Calculated properties

r2SCAN predicts that Y12Ni6Au (Im-3, #204) has a field gradient Vzz (Y) of -3.17 ×10²¹ V/m², a field gradient's asymmetry (Y) of 0.47, a field gradient Vzz (Ni) of 5.74 ×10²¹ V/m², a field gradient's asymmetry (Ni) of 0.98, a quadrupole coupling size (Ni) of 22.5 MHz and a highest NQR line (Ni) of 12.9 MHz.
r2SCAN predicts that TaRhZn (P6_3/mmc, #194) has a field gradient Vzz (Ta) of 5.65 ×10²¹ V/m², a field gradient's asymmetry (Ta) of 0.00, a quadrupole coupling size (Ta) of 433 MHz, a highest NQR line (Ta) of 92.8 MHz, a field gradient Vzz (Rh) of 4.22 ×10²¹ V/m² and a field gradient's asymmetry (Rh) of 0.00.
r2SCAN gives HfRhZn2 (Pmmn, #59) a field gradient Vzz (Hf) of 19.5 ×10²¹ V/m², a field gradient's asymmetry (Hf) of 0.34, a quadrupole coupling size (Hf) of 1592 MHz, a highest NQR line (Hf) of 337 MHz, a field gradient Vzz (Rh) of 2.85 ×10²¹ V/m² and a field gradient's asymmetry (Rh) of 0.30.
r2SCAN+U predicts that Ba3ZnMo2O9 (C2) has a field gradient Vzz (Zn) of 0.97 ×10²¹ V/m², a field gradient's asymmetry (Zn) of 0.90, a quadrupole coupling size (Zn) of 2.86 MHz, a highest NQR line (Zn) of 0.769 MHz, a field gradient Vzz (Mo) of -4.29 ×10²¹ V/m² and a field gradient's asymmetry (Mo) of 0.27.
r2SCAN+rVV10 gives CsLa2CuSe3S (Cmcm, #63) a field gradient Vzz (Cs) of -4.10 ×10²¹ V/m², a field gradient's asymmetry (Cs) of 0.76, a quadrupole coupling size (Cs) of 0.340 MHz, a highest NQR line (Cs) of 0.068 MHz, a field gradient Vzz (La) of -1.73 ×10²¹ V/m² and a field gradient's asymmetry (La) of 0.86.
r2SCAN+rVV10 predicts that Tl2MnZr2Se6 (C2/m, #12) has a field gradient Vzz (Zr) of -1.41 ×10²¹ V/m², a field gradient's asymmetry (Zr) of 0.32, a quadrupole coupling size (Zr) of 6.00 MHz and a highest NQR line (Zr) of 1.77 MHz.
r2SCAN+rVV10 predicts that ordered Cd0.5Zn0.5Se (P3m1, #156) has a field gradient Vzz (Cd) of -0.88 ×10²¹ V/m², a field gradient's asymmetry (Cd) of 0.00, a field gradient Vzz (Zn) of -0.56 ×10²¹ V/m², a field gradient's asymmetry (Zn) of 0.00, a quadrupole coupling size (Zn) of 1.66 MHz and a highest NQR line (Zn) of 0.497 MHz.
r2SCAN+rVV10 predicts that TaSeS (P-3m1) has a field gradient Vzz (Ta) of -15.7 ×10²¹ V/m², a field gradient's asymmetry (Ta) of 0.00, a quadrupole coupling size (Ta) of 1207 MHz, a highest NQR line (Ta) of 259 MHz, a field gradient Vzz (Se) of -7.35 ×10²¹ V/m² and a field gradient's asymmetry (Se) of 0.00.
r2SCAN+rVV10 predicts that RbPaCl6 (R-3m, #166) has a field gradient Vzz (Rb) of 0.69 ×10²¹ V/m², a field gradient's asymmetry (Rb) of 0.01, a quadrupole coupling size (Rb) of 2.24 MHz, a highest NQR line (Rb) of 1.12 MHz, a field gradient Vzz (Pa) of -2.56 ×10²¹ V/m² and a field gradient's asymmetry (Pa) of 0.00.
r2SCAN predicts that Ag2Cr3TaS8 (P222_1, #17) has a field gradient Vzz (Ta) of -17.0 ×10²¹ V/m², a field gradient's asymmetry (Ta) of 0.29, a quadrupole coupling size (Ta) of 1304 MHz and a highest NQR line (Ta) of 277 MHz.
r2SCAN+rVV10 predicts that CuC2NH2Br (P-1, #2) has a field gradient Vzz (Cu) of -5.43 ×10²¹ V/m², a field gradient's asymmetry (Cu) of 0.76, a quadrupole coupling size (Cu) of 28.9 MHz, a highest NQR line (Cu) of 15.8 MHz, a field gradient Vzz (N) of -7.33 ×10²¹ V/m² and a field gradient's asymmetry (N) of 0.38.
r2SCAN predicts that K3Na2BiF9 (P-3m1, #164) has a field gradient Vzz (Na) of -0.031 ×10²¹ V/m², a field gradient's asymmetry (Na) of 0.00, a quadrupole coupling size (Na) of 0.079 MHz, a highest NQR line (Na) of 0.040 MHz, a field gradient Vzz (Bi) of -6.75 ×10²¹ V/m² and a field gradient's asymmetry (Bi) of 0.00.
r2SCAN predicts that Hf4PS5 (C2/m, #12) has a field gradient Vzz (P) of 0.35 ×10²¹ V/m² and a field gradient's asymmetry (P) of 0.13.
r2SCAN predicts that Sr2Au4Zn3Ga (P-4m2, #115) has a field gradient Vzz (Sr) of 0.68 ×10²¹ V/m², a field gradient's asymmetry (Sr) of 0.67, a quadrupole coupling size (Sr) of 5.00 MHz, a highest NQR line (Sr) of 0.803 MHz, a field gradient Vzz (Ga) of -0.42 ×10²¹ V/m² and a field gradient's asymmetry (Ga) of 0.00.
r2SCAN gives BaAl2SiS6 (P1, #1) a field gradient Vzz (Ba) of -1.62 ×10²¹ V/m², a field gradient's asymmetry (Ba) of 0.95, a quadrupole coupling size (Ba) of 9.24 MHz, a highest NQR line (Ba) of 5.27 MHz, a field gradient Vzz (Si) of 0.63 ×10²¹ V/m² and a field gradient's asymmetry (Si) of 0.32.
r2SCAN gives Ni5RhCu2 (Immm, #71) a field gradient Vzz (Rh) of -1.53 ×10²¹ V/m² and a field gradient's asymmetry (Rh) of 0.86.
r2SCAN gives SrFeRhP2 (I-4m2, #119) a field gradient Vzz (Rh) of 4.73 ×10²¹ V/m², a field gradient's asymmetry (Rh) of 0.06, a field gradient Vzz (P) of -1.68 ×10²¹ V/m² and a field gradient's asymmetry (P) of 0.32.
r2SCAN predicts that Ti2NiPdCu2Ga2 (P-4m2, #115) has a field gradient Vzz (Ti) of 0.49 ×10²¹ V/m², a field gradient's asymmetry (Ti) of 0.71, a quadrupole coupling size (Ti) of 2.92 MHz, a highest NQR line (Ti) of 0.593 MHz, a field gradient Vzz (Ni) of 0.35 ×10²¹ V/m² and a field gradient's asymmetry (Ni) of 0.00.
r2SCAN+rVV10 gives BiScSe3 (P21/m) a field gradient Vzz (Bi) of 9.47 ×10²¹ V/m², a field gradient's asymmetry (Bi) of 0.10, a quadrupole coupling size (Bi) of 96.7 MHz, a highest NQR line (Bi) of 16.1 MHz, a field gradient Vzz (Sc) of -0.57 ×10²¹ V/m² and a field gradient's asymmetry (Sc) of 0.80.
r2SCAN gives LaCeBeN3 (P2_1/m, #11) a field gradient Vzz (Be) of -0.57 ×10²¹ V/m², a field gradient's asymmetry (Be) of 0.12, a quadrupole coupling size (Be) of 0.724 MHz and a highest NQR line (Be) of 0.363 MHz.
r2SCAN gives Ba5Zn2(BO3)4F2 (C2/c, #15) a field gradient Vzz (Zn) of -3.16 ×10²¹ V/m², a field gradient's asymmetry (Zn) of 0.51, a quadrupole coupling size (Zn) of 9.33 MHz, a highest NQR line (Zn) of 2.68 MHz, a field gradient Vzz (F) of 1.18 ×10²¹ V/m² and a field gradient's asymmetry (F) of 0.23.
r2SCAN+rVV10 predicts that KAgHfCl6 (P-31c) has a field gradient Vzz (K) of -0.047 ×10²¹ V/m², a field gradient's asymmetry (K) of 0.00, a quadrupole coupling size (K) of 0.069 MHz, a highest NQR line (K) of 0.034 MHz, a field gradient Vzz (Ag) of 1.66 ×10²¹ V/m² and a field gradient's asymmetry (Ag) of 0.00.
r2SCAN gives Ag2AuF6 (P21/c) a field gradient Vzz (Ag) of 9.09 ×10²¹ V/m².
r2SCAN+rVV10 predicts that Rb2USe2Br2 (I4/mmm, #139) has a field gradient Vzz (Br) of 6.83 ×10²¹ V/m², a field gradient's asymmetry (Br) of 0.00, a quadrupole coupling size (Br) of 51.0 MHz and a highest NQR line (Br) of 25.5 MHz.
r2SCAN gives SrRh2SiP (I4mm, #107) a field gradient Vzz (Sr) of -3.00 ×10²¹ V/m², a field gradient's asymmetry (Sr) of 0.00, a quadrupole coupling size (Sr) of 22.1 MHz, a highest NQR line (Sr) of 3.69 MHz, a field gradient Vzz (Rh) of -2.04 ×10²¹ V/m² and a field gradient's asymmetry (Rh) of 0.09.
r2SCAN+U+rVV10 gives Rb2KTiBr6 (Pmmn, #59) a field gradient Vzz (Rb) of 1.57 ×10²¹ V/m², a field gradient's asymmetry (Rb) of 0.25, a quadrupole coupling size (Rb) of 5.06 MHz, a highest NQR line (Rb) of 2.55 MHz, a field gradient Vzz (K) of 0.71 ×10²¹ V/m² and a field gradient's asymmetry (K) of 0.58.
r2SCAN gives CaY2MgAu4 (R-3m) a field gradient Vzz (Mg) of -0.02 ×10²¹ V/m².
r2SCAN predicts that ZnInGaS4 (I-4, #82) has a field gradient Vzz (Zn) of -0.049 ×10²¹ V/m², a field gradient's asymmetry (Zn) of 0.00, a quadrupole coupling size (Zn) of 0.145 MHz, a highest NQR line (Zn) of 0.043 MHz, a field gradient Vzz (In) of 1.58 ×10²¹ V/m² and a field gradient's asymmetry (In) of 0.00.
r2SCAN predicts that Ba3Ag2Si4 (C2/m, #12) has a field gradient Vzz (Ag) of 15.3 ×10²¹ V/m² and a field gradient's asymmetry (Ag) of 0.45.
r2SCAN+rVV10 gives Ba3InBi3 (Cmce) a field gradient Vzz (In) of -3.96 ×10²¹ V/m², a field gradient's asymmetry (In) of 0.50, a quadrupole coupling size (In) of 73.8 MHz and a highest NQR line (In) of 12.1 MHz.
r2SCAN gives TaO2 (I4_1/amd, #141) a field gradient Vzz (Ta) of 20.0 ×10²¹ V/m², a field gradient's asymmetry (Ta) of 0.00, a quadrupole coupling size (Ta) of 1532 MHz, a highest NQR line (Ta) of 328 MHz, a field gradient Vzz (O) of -4.09 ×10²¹ V/m² and a field gradient's asymmetry (O) of 0.76.
r2SCAN gives ThCu2Si2 (I4/mmm) a field gradient Vzz (Th) of 6.42 ×10²¹ V/m², a field gradient's asymmetry (Th) of 0.00, a quadrupole coupling size (Th) of 483 MHz, a highest NQR line (Th) of 145 MHz, a field gradient Vzz (Cu) of -1.77 ×10²¹ V/m² and a field gradient's asymmetry (Cu) of 0.00.